DFT results

compound, symmetry, functional, result
BaPmAgTe₃ (barium promethium silver telluride), "Cmcm, no. 63", r2SCAN+rVV10, cell volume V (24 atoms) 790.6 Å³
Sc₂InN₃ (scandium indium nitride), "Cmcm, no. 63", DFT-PBEsol, cell volume V 279.3 Å³; number of atoms in the cell 24
RbK₂VF₆ (rubidium potassium vanadium fluoride), "P2₁/c, no. 14", r2SCAN+U, cell volume V 347.4 Å³; number of formula units Z 2; volume per atom 17.37 Å³
L11 NiCu, -, DFT-PBEsol, "cell volume V (hexagonal axes, 6 atoms) 65.00 Å³; volume per atom 10.83 Å³"
BaPbTi₂O₆ (barium lead titanium oxide), "Amm2, no. 38", r2SCAN+rVV10, cell volume V 252.3 Å³; number of formula units Z 2
Sc₂Mn₄Cu₃C₃ (scandium manganese copper carbide), "C2/c, no. 15", DFT-r2SCAN, cell volume V 563.0 Å³; number of atoms in the cell 48
V₇FeB₈ (vanadium iron boride), "Pmm2, no. 25", DFT-r2SCAN, cell volume V 142.1 Å³; number of formula units Z 1; volume per atom 8.880 Å³
Ta-Ga compound TaGa, "Cmcm, no. 63", DFT-HSE06, cell volume V (Z = 4) 129.9 Å³
LuNb₃O₆ (lutetium niobium oxide), "P6₃22, no. 182", DFT-r2SCAN, cell volume V (20 atoms) 250.4 Å³
ReMo3Sb2S4, Pm, DFT-PBE, cell volume V 192.8 Å³; number of formula units Z 1
Mg₂TiO₄ (magnesium titanium oxide), "Imma, no. 74", SevenNet-l3i5 (machine-learned potential), cell volume V (Z = 8) 619.8 Å³
Rh-Al compound RhAl, "P2₁3, no. 198", PET-OMat-S (machine-learned potential), cell volume V 112.2 Å³; number of atoms in the cell 8
RbLaS₂ (rubidium lanthanum sulfide), "R3̄m, no. 166", DFT-r2SCAN, cell volume V (hexagonal axes) 370.7 Å³; number of formula units Z 3
Ta₂Se₅ (tantalum selenide), "Cmmm, no. 65", r2SCAN+D3(BJ)-ATM, cell volume V 392.2 Å³; number of formula units Z 2; volume per atom 28.02 Å³
Hf2WPt, Fm-3m, r2SCAN+D3(BJ), cell volume V (Z = 4) 282.9 Å³
SrMg₂In₂N₄ (strontium magnesium indium nitride), "Cm, no. 8", DFT-r2SCAN, cell volume V 269.3 Å³; number of atoms in the cell 18